When C₄Cl₂N₄S₄ [Pbca] is calculated with r2SCAN+rVV10, the electron band mass is 1.90 m0. We ran r2SCAN+rVV10 on CuP₂S₆V [P1] and found that its electron band mass is 8.60 m0. We ran r2SCAN meta-GGA on scheelite-type calcium molybdate ([110], [001] shear strain component = +4.5%) and found that its electron band mass is 2.75 m0. When Hf₃S₂Se₃Te [P1] is calculated with r2SCAN+D3(BJ) (remark: doubtful), the electron band mass is 0.50 m0. We ran optB88-vdW on BC₅Cl₂MnO₅ [Fdd2] (under an applied pressure of 2 GPa) and found that its electron band mass is 1.87 m0. We ran r2SCAN+U on MgVP2O7 [C2] and found that its electron band mass is 0.59 m0. When AuCl₆Cs₂Cu [I4/mmm] is calculated with r2SCAN meta-GGA (remark: doubtful: two programs disagree under PBEsol), the electron band mass is 0.31 m0. We ran DFT (PBEsol) on NaLiZnSiSe4 [Pc] and found that its electron band mass is 0.27 m0. We ran DFT (PBEsol) on BaTa2Se5S [Cm] (remark: doubtful) and found that its electron band mass is 1.09 m0. We ran r2SCAN meta-GGA on AlCd₂NaO₄ [I4̄2m] and found that its electron band mass is 0.30 m0. We ran r2SCAN meta-GGA on N₄P₂Th [C2] and found that its electron band mass is 2.00 m0. When Ba₂H₆Ru [Fm3̄m] is calculated with optB88-vdW, the electron band mass is 1.09 m0. We ran r2SCAN+rVV10 on Cs2LaPuS4 [P2/m] and found that its electron band mass is 7.80 m0. When C24H22N4O8S2 [P-1] is calculated with r2SCAN+rVV10, the electron band mass is 31.00 m0. When In₂MnS₆Zr₂ [C2/m] is calculated with r2SCAN meta-GGA, the electron band mass is 0.98 m0. When Br₆NpPd [C2/m] is calculated with r2SCAN+rVV10, the electron band mass is 2.40 m0. When Ag₂F₆Pd [P3̄1m] is calculated with r2SCAN meta-GGA, the electron band mass is 1.70 m0. When CsH₄LiN₂O₆S₂ [P1̄] is calculated with r2SCAN meta-GGA, the electron band mass is 0.54 m0. When alpha-tin monosulfide is calculated with r2SCAN+rVV10, the electron band mass is 0.26 m0. Experimentally, SnS (Pnma) has an electron mass of 0.45 m_e (orthorhombic, density-of-states). When La2WO6 [P212121] is calculated with r2SCAN meta-GGA, the electron band mass is 9.30 m0. When BiHfKO₆Ti [F4̄3m] is calculated with r2SCAN meta-GGA (remark: doubtful), the electron band mass is 0.30 m0. We ran r2SCAN meta-GGA on Sn2BeCd3Se6 [P3m1] (remark: doubtful: the gap is so narrow that the bands may be inverted) and found that its electron band mass is 0.69 m0. When Li₂PbS₂Se₂Sn [P2] (P2 atomic arrangement with 44% mixed pairs) is calculated with DFT (PBEsol) (remark: doubtful), the electron band mass is 0.28 m0. We ran r2SCAN meta-GGA on sodium triborate [Pna2₁] and found that its electron band mass is 0.58 m0.